We ran r²SCAN+rVV10 with HSE06 band edges on a Bi-site vacancy (VBi) in emplectite BiCuS<sub>2</sub> (growth conditions giving the lowest defect formation energy) (remark: further charges may be stable) and found that its defect formation enthalpy with the Fermi energy at midgap is 1.84 eV.
We ran r²SCAN with HSE06 band edges on an Ag-site vacancy (VAg) in Ag<sub>2</sub>Zn<sub>3</sub>F<sub>8</sub> (C2/m) (growth conditions giving the lowest defect formation energy) (remark: further charges may be stable; Its formation energy is below zero at every Fermi level, so either the crystal takes up this defect in bulk, or a competing phase that would limit it isn't listed) and found that its defect formation enthalpy with the Fermi energy at midgap is -0.16 eV.
We ran r²SCAN with HSE06 band edges on a Zr-on-Sc substitution (ZrSc) in ScGeSbO<sub>6</sub> (P4<sub>2</sub>nm) (growth conditions giving the lowest defect formation energy) (remark: further charges may be stable) and found that its defect formation enthalpy with the Fermi energy at midgap is -0.04 eV.
When Dy on La's site in orthorhombic LaYO3 (Pnma) (in the growth that favours it most) is calculated with r²SCAN with HSE06 band edges (remark: further charges may be stable), the defect formation enthalpy with the Fermi energy at midgap is 0.59 eV.
When a Ge-site vacancy (VGe) in BaGe<sub>2</sub>As<sub>2</sub> (P4<sub>2</sub>mc) (site 4e, (x, y, z) = (0.16, 0.5, 0.61), μ limit with the lowest defect E<sub>form</sub>) is calculated with r²SCAN+rVV10 with HSE06 band edges, the defect formation enthalpy with the Fermi energy at midgap is 1.32 eV.
We ran r²SCAN with HSE06 band edges on a F-site vacancy (VF) in zinc hexafluorostannate (R-3) (growth conditions giving the lowest defect formation energy) and found that its defect formation enthalpy with the Fermi energy at midgap is 0.19 eV.
When an O interstitial (O<sub>i</sub>) in baddeleyite titania (growth conditions giving the lowest defect formation energy) is calculated with r²SCAN with HSE06 band edges, the defect formation enthalpy with the Fermi energy at midgap is 3.50 eV.
We ran r²SCAN with HSE06 band edges on a Sn-site vacancy (VSn) in half-Heusler ScAuSn (F-43m) (growth conditions giving the lowest defect formation energy) and found that its defect formation enthalpy with the Fermi energy at midgap is 2.87 eV.
When a N-on-Se substitution (NSe) in Cu<sub>2</sub>HgGeSeS<sub>3</sub> (Cm) (growth conditions giving the lowest defect formation energy) is calculated with r²SCAN with HSE06 band edges, the defect formation enthalpy with the Fermi energy at midgap is 2.82 eV.
We ran r²SCAN+rVV10 with HSE06 band edges on a Cu-site vacancy (VCu) in Cs<sub>2</sub>Ba<sub>3</sub>Cu<sub>2</sub>Sb<sub>2</sub>S<sub>10</sub> (C2/m) (growth conditions giving the lowest defect formation energy) (remark: further charges may be stable; From another starting structure this defect rearranged the whole cell, so a lower form exists, its energies are upper limits, and its levels may be wrong) and found that its defect formation enthalpy with the Fermi energy at midgap is -0.24 eV.
When a Sb-on-Se substitution (SbSe) in CsAs<sub>2</sub>Se<sub>3</sub> (Pnma) (4c site (0.09, 0.25, 0.59), most favorable growth conditions for this defect) is calculated with r²SCAN+rVV10 with HSE06 band edges, the defect formation enthalpy with the Fermi energy at midgap is 1.60 eV.
When Se on S's site in AsS (Pbcn) (site 8d at 0.12 0.07 0.67, in the growth that favours it most) is calculated with r²SCAN+rVV10 with HSE06 band edges, the defect formation enthalpy with the Fermi energy at midgap is -0.01 eV.